Calculated properties

According to r²SCAN+rVV10, BaPt2SnBi (space group P21/m) has an energy above hull of 11 meV/atom, a cohesive energy of 4.88 eV/atom, a states at Fermi level of 0.45 per eV per atom, an unenhanced Sommerfeld coefficient of 5.25 mJ/(mol K²), a density of 11.41 g/cm³ and a formation energy with spin-orbit coupling of -0.726 eV/atom.
At the DFT (r2SCAN) level, AgZnCo4Se8 (space group F-43m, no. 216) shows an energy above hull of 17 meV/atom, a cohesive energy of 3.48 eV/atom, a states at Fermi level of 0.39 per eV per atom, an unenhanced Sommerfeld coefficient of 13.0 mJ/(mol K²) and a density of 6.57 g/cm³.
At the DFT (r2SCAN) level, BaAg2Au (space group R-3m, no. 166) shows an energy above hull of 108 meV/atom, a cohesive energy of 3.13 eV/atom, a states at Fermi level of 0.40 per eV per atom, an unenhanced Sommerfeld coefficient of 3.76 mJ/(mol K²), a density of 8.49 g/cm³ and a formation energy with spin-orbit coupling of -0.327 eV/atom.
At the DFT (r2SCAN) level, Y3Mg3CuAgGa (space group P-6, no. 174) shows an energy above hull of 13 meV/atom, a cohesive energy of 3.37 eV/atom, a states at Fermi level of 0.69 per eV per atom, an unenhanced Sommerfeld coefficient of 14.67 mJ/(mol K²) and a density of 4.77 g/cm³.
At the DFT (r2SCAN) level, ordered Hf0.25Zr0.75W2 (space group R3m, no. 160) shows an energy above hull of 0.0 meV/atom, a cohesive energy of 7.41 eV/atom, a states at Fermi level of 0.40 per eV per atom, an unenhanced Sommerfeld coefficient of 2.79 mJ/(mol K²), a density of 14.44 g/cm³ and a formation energy with spin-orbit coupling of -0.129 eV/atom.
At the DFT (r2SCAN) level, Mn3SiC (space group Cmcm, no. 63) shows an energy above hull of 0.0 meV/atom, a cohesive energy of 4.63 eV/atom, a states at Fermi level of 0.35 per eV per atom, an unenhanced Sommerfeld coefficient of 4.20 mJ/(mol K²) and a density of 6.24 g/cm³.
At the DFT (r2SCAN) level, La2Rh3PtAs4 (space group P-4m2, no. 115) shows an energy above hull of 34 meV/atom, a cohesive energy of 5.18 eV/atom, a states at Fermi level of 0.57 per eV per atom, an unenhanced Sommerfeld coefficient of 13.4 mJ/(mol K²), a density of 9.52 g/cm³ and a formation energy with spin-orbit coupling of -1.043 eV/atom.
At the DFT (r2SCAN) level, Ti3Cu4Zn2 (space group Cccm) shows an energy above hull of 28 meV/atom, a cohesive energy of 3.78 eV/atom, a states at Fermi level of 0.39 per eV per atom, an unenhanced Sommerfeld coefficient of 8.37 mJ/(mol K²) and a density of 7.27 g/cm³.
At the DFT (r2SCAN) level, Sr2PdZn4Si3 (space group P-4m2, no. 115) shows an energy above hull of 70 meV/atom, a cohesive energy of 3.16 eV/atom, a states at Fermi level of 0.34 per eV per atom, an unenhanced Sommerfeld coefficient of 8.1 mJ/(mol K²) and a density of 5.47 g/cm³.
At the DFT (r2SCAN) level, Li3Ta12O31 (space group Pm, no. 6) shows an energy above hull of 60 meV/atom, a cohesive energy of 7.07 eV/atom, a states at Fermi level of 0.009 per eV per atom, an unenhanced Sommerfeld coefficient of 0.9 mJ/(mol K²), a density of 7.58 g/cm³ and a formation energy with spin-orbit coupling of -2.975 eV/atom.
According to DFT (r2SCAN), LaPd2Sn2 (space group P21/m, no. 11) has an energy above hull of 0.0 meV/atom, a cohesive energy of 4.59 eV/atom, a states at Fermi level of 0.53 per eV per atom, an unenhanced Sommerfeld coefficient of 6.25 mJ/(mol K²), a density of 8.59 g/cm³ and a formation energy with spin-orbit coupling of -0.861 eV/atom.
At the DFT (r2SCAN) level, ScRu2Al2 (space group P4/mbm) shows an energy above hull of 86 meV/atom, a cohesive energy of 5.38 eV/atom, a states at Fermi level of 0.34 per eV per atom, an unenhanced Sommerfeld coefficient of 4.00 mJ/(mol K²) and a density of 6.54 g/cm³.
At the DFT (r2SCAN) level, CaNi4Zn (space group F-43m, no. 216) shows an energy above hull of 70 meV/atom, a cohesive energy of 3.79 eV/atom, a states at Fermi level of 1.00 per eV per atom, an unenhanced Sommerfeld coefficient of 14.22 mJ/(mol K²) and a density of 7.04 g/cm³.
At the DFT (r2SCAN) level, CaPt3AuB (space group P6/mmm) shows an energy above hull of 0.0 meV/atom, a cohesive energy of 5.54 eV/atom, a states at Fermi level of 0.25 per eV per atom, an unenhanced Sommerfeld coefficient of 3.48 mJ/(mol K²), a density of 13.85 g/cm³ and a formation energy with spin-orbit coupling of -0.724 eV/atom.
According to DFT (r2SCAN), Ti2VCo3 (space group P-3m1, no. 164) has an energy above hull of 6 meV/atom, a cohesive energy of 5.02 eV/atom, a states at Fermi level of 0.70 per eV per atom, an unenhanced Sommerfeld coefficient of 9.96 mJ/(mol K²) and a density of 6.94 g/cm³.
According to DFT (r2SCAN), Pd3CuZn6 (space group P21/m, no. 11) has an energy above hull of 28 meV/atom, a cohesive energy of 2.89 eV/atom, a states at Fermi level of 0.29 per eV per atom, an unenhanced Sommerfeld coefficient of 6.8 mJ/(mol K²) and a density of 9.41 g/cm³.
According to DFT (r2SCAN), CaCu2 (space group C2/m, no. 12) has an energy above hull of 33 meV/atom, a cohesive energy of 3.37 eV/atom, a states at Fermi level of 0.45 per eV per atom, an unenhanced Sommerfeld coefficient of 3.18 mJ/(mol K²) and a density of 4.82 g/cm³.
According to DFT (r2SCAN), Fe5Ni7 (space group C2/m, no. 12) has an energy above hull of 60 meV/atom, a cohesive energy of 4.71 eV/atom, a states at Fermi level of 0.65 per eV per atom, an unenhanced Sommerfeld coefficient of 18.4 mJ/(mol K²) and a density of 8.59 g/cm³.
At the DFT (r2SCAN) level, La3Ag2Au (space group P4/mmm, no. 123) shows an energy above hull of 26 meV/atom, a cohesive energy of 3.95 eV/atom, a states at Fermi level of 0.76 per eV per atom, an unenhanced Sommerfeld coefficient of 10.74 mJ/(mol K²), a density of 8.36 g/cm³ and a formation energy with spin-orbit coupling of -0.462 eV/atom.
At the DFT (r2SCAN) level, La3Cu4As4O2 (space group I4/mmm, no. 139) shows an energy above hull of 0.0 meV/atom, a cohesive energy of 4.94 eV/atom, a states at Fermi level of 0.23 per eV per atom, an unenhanced Sommerfeld coefficient of 7.2 mJ/(mol K²) and a density of 7.05 g/cm³.
At the DFT (r2SCAN) level, Ni2AuSi4 (space group R-3m, no. 166) shows an energy above hull of 2 meV/atom, a cohesive energy of 4.80 eV/atom, a states at Fermi level of 0.20 per eV per atom, an unenhanced Sommerfeld coefficient of 3.22 mJ/(mol K²), a density of 7.23 g/cm³ and a formation energy with spin-orbit coupling of -0.324 eV/atom.
At the DFT (r2SCAN) level, LaYPt2Ge4 (space group Immm, no. 71) shows an energy above hull of 0.0 meV/atom, a cohesive energy of 5.36 eV/atom, a states at Fermi level of 0.31 per eV per atom, an unenhanced Sommerfeld coefficient of 5.76 mJ/(mol K²), a density of 9.42 g/cm³ and a formation energy with spin-orbit coupling of -0.992 eV/atom.
According to DFT (r2SCAN), Mn2GaC MAX phase (space group P63/mmc, no. 194) has an energy above hull of 0.0 meV/atom, a cohesive energy of 4.40 eV/atom, a states at Fermi level of 0.39 per eV per atom, an unenhanced Sommerfeld coefficient of 3.64 mJ/(mol K²) and a density of 7.05 g/cm³. Experiment gives Mn2GaC (P63/mmc) a density of 6.96 g/cm³ (theoretical density from lattice parameters).
According to DFT (r2SCAN), Ti2Co3Sn (space group P-3m1, no. 164) has an energy above hull of 0.0 meV/atom, a cohesive energy of 4.86 eV/atom, a states at Fermi level of 0.26 per eV per atom, an unenhanced Sommerfeld coefficient of 3.66 mJ/(mol K²), a density of 7.88 g/cm³ and a formation energy with spin-orbit coupling of -0.390 eV/atom.
According to DFT (r2SCAN), MgHf2Zn6 (space group P6/mmm, no. 191) has an energy above hull of 37 meV/atom, a cohesive energy of 2.80 eV/atom, a states at Fermi level of 0.34 per eV per atom, an unenhanced Sommerfeld coefficient of 7.29 mJ/(mol K²), a density of 8.64 g/cm³ and a formation energy with spin-orbit coupling of -0.217 eV/atom.
According to DFT (r2SCAN), Sm4Pd10In21 (space group C2/m, no. 12) has an energy above hull of 0.0 meV/atom, a states at Fermi level of 0.31 per eV per atom, an unenhanced Sommerfeld coefficient of 25.6 mJ/(mol K²) and a density of 9.13 g/cm³.
According to DFT (r2SCAN), MgNi5B2 (space group Immm, no. 71) has an energy above hull of 86 meV/atom, a cohesive energy of 4.91 eV/atom, a states at Fermi level of 0.44 per eV per atom, an unenhanced Sommerfeld coefficient of 8.24 mJ/(mol K²) and a density of 6.80 g/cm³.
According to DFT (r2SCAN), PuSn2 (space group I41/amd, no. 141) has an energy above hull of 10 meV/atom, a cohesive energy of 3.74 eV/atom, a states at Fermi level of 0.95 per eV per atom, an unenhanced Sommerfeld coefficient of 6.69 mJ/(mol K²), a density of 10.16 g/cm³ and a formation energy with spin-orbit coupling of -0.467 eV/atom.
At the DFT (r2SCAN) level, Ba12V4O19 (space group C2/m, no. 12) shows an energy above hull of 16 meV/atom, a cohesive energy of 5.65 eV/atom, a states at Fermi level of 0.28 per eV per atom, an unenhanced Sommerfeld coefficient of 22.8 mJ/(mol K²) and a density of 5.71 g/cm³.
At the DFT (r2SCAN) level, hcp Cu shows an energy above hull of 9 meV/atom, a cohesive energy of 3.89 eV/atom, a states at Fermi level of 0.31 per eV per atom, an unenhanced Sommerfeld coefficient of 0.74 mJ/(mol K²) and a density of 9.22 g/cm³. As measured, Cu (Fm-3m) has a cohesive energy of 81.5 kcal/mol. As measured, Cu (fcc, Fm-3m) has a Sommerfeld coefficient of 0.691 mJ/(mol K²) and a density of 8.93 g/cm³.
At the DFT (r2SCAN) level, Ti2Rh9Ir (space group P4/mmm, no. 123) shows an energy above hull of 23 meV/atom, a cohesive energy of 5.90 eV/atom, a states at Fermi level of 0.69 per eV per atom, an unenhanced Sommerfeld coefficient of 19.4 mJ/(mol K²), a density of 12.06 g/cm³ and a formation energy with spin-orbit coupling of -0.452 eV/atom.
At the DFT (r2SCAN) level, Mg2Pd4GaSn (space group R-3m, no. 166) shows an energy above hull of 4 meV/atom, a cohesive energy of 3.92 eV/atom, a states at Fermi level of 0.29 per eV per atom, an unenhanced Sommerfeld coefficient of 5.44 mJ/(mol K²), a density of 8.70 g/cm³ and a formation energy with spin-orbit coupling of -0.679 eV/atom.